Simulation summary

* Ni2Ca [P6/mmm]: r2SCAN cell volume V (3 atoms) 53.16 Å³
* orthorhombic GeS: vdW-DF2 cell volume (Z = 4) 203.8 Å³, volume per atom 25.47 Å³
* Cu2MgSc [Fm-3m]: r2SCAN unit cell volume (16 atoms) 255.7 Å³
* BeCu2GeTe4 [I-42m]: PBEsol volume of the unit cell 401.5 Å³, number of atoms in the cell 16
* TaH [P4/nmm]: PBEsol unit-cell volume (4 atoms) 40.24 Å³
* Rh4Fe [I4/m]: PBEsol (remark: not the ground state) unit cell volume (Z = 2) 131.6 Å³
* CuCo [P-6m2]: LDA cell volume 21.00 Å³, number of formula units Z 1
* GaInO3 [Cm]: LDA cell volume V 235.3 Å³, number of atoms in the cell 20
* AlGaCu2O4 [P-3m1]: SevenNet-l3i5 (machine-learned potential) volume of the conventional unit cell 86.17 Å³, number of atoms in the cell 8
* SnCdLi2Te4 [I-42m]: r²SCANh conventional cell volume (16 atoms) 524.7 Å³
* Y6Al2O [Fm-3m]: PBEsol conventional cell volume 844.8 Å³, number of atoms in the cell 36
* Mg2SeTe [R-3m]: r2SCAN unit-cell volume (hexagonal axes) 279.3 Å³, number of formula units Z 3, volume per atom 23.28 Å³
* Li6NaRbSi8O20 [C2/m]: r²SCAN+rVV10 cell volume V 1799 Å³, number of formula units Z 4, volume per atom 12.49 Å³
* V2BaTl2Rb2O8 [R-3m]: r²SCAN+rVV10 unit-cell volume (hexagonal axes) 816.3 Å³, number of formula units Z 3
* ZrMn7Ba16O32 [C2/m]: r²SCAN+U conventional cell volume 1669 Å³, number of formula units Z 2
* rock-salt MgS [Fm-3m]: PBE volume of the unit cell 142.5 Å³, number of atoms in the cell 8
* beta-CaP2O6: r2SCAN cell volume 919.4 Å³, number of atoms in the cell 72, volume per atom 12.77 Å³
* half-Heusler BiPtLa [F-43m]: r²SCAN+rVV10 conventional cell volume (Z = 4) 329.0 Å³
* ZnSe [R3m]: PBEsol unit-cell volume (hexagonal axes) 804.9 Å³, number of atoms in the cell 36
* HfSSe [P3m1]: PBE+D3(BJ) (remark: doubtful) unit-cell volume 68.90 Å³, number of atoms in the cell 3
* Cu3AgPd2 [P4/mmm]: BEEF-vdW cell volume V 87.08 Å³, number of atoms in the cell 6
* AlInN2 [Pna21]: PET-OMat-S (machine-learned potential) unit cell volume 208.8 Å³, number of formula units Z 4
* VP [Pnma]: r2SCAN cell volume V 108.3 Å³, number of atoms in the cell 8
* Ca3SiN3 [R-3]: PBEsol conventional cell volume (hexagonal axes) 637.5 Å³, number of formula units Z 6, volume per atom 15.18 Å³